Calculated properties

1. monolayer LaOCl stacked on monolayer MoₓW₁₋ₓSe₂ (x = 0.25): HSE06 with r2SCAN's spin-orbit shift calculated band gap E_g of the bottom layer 1.74 eV, calculated band gap E_g of the top layer 5.90 eV
2. monolayer GeSe stacked on monolayer TiNBr: HSE06 with r2SCAN's spin-orbit shift (remark: unreliable, as it has next to no gap) calculated band gap E_g of the bottom layer 1.597 eV, calculated band gap E_g of the top layer 1.819 eV
3. MoSTe on MoTe2: HSE06 with r2SCAN's spin-orbit shift calculated band gap E_g of the bottom layer 1.37 eV, calculated band gap E_g of the top layer 1.49 eV
4. monolayer MoSi₂N₄ stacked on monolayer GeSe: HSE06 with r2SCAN's spin-orbit shift calculated band gap E_g of the bottom layer 1.819 eV, calculated band gap E_g of the top layer 2.396 eV
5. BN on MoSTe: HSE06 with r2SCAN's spin-orbit shift calculated band gap E_g of the bottom layer 1.49 eV, calculated band gap E_g of the top layer 5.65 eV
6. monolayer ZrNBr stacked on monolayer GaSe: HSE06 with r2SCAN's spin-orbit shift calculated band gap E_g of the bottom layer 2.98 eV, calculated band gap E_g of the top layer 2.58 eV
7. ZrS3 on WSe2: HSE06 with r2SCAN's spin-orbit shift calculated band gap E_g of the bottom layer 1.720 eV, calculated band gap E_g of the top layer 2.013 eV
8. monolayer BiITe stacked on monolayer WSe₂: HSE06 with r2SCAN's spin-orbit shift calculated band gap E_g of the bottom layer 1.72 eV, calculated band gap E_g of the top layer 1.17 eV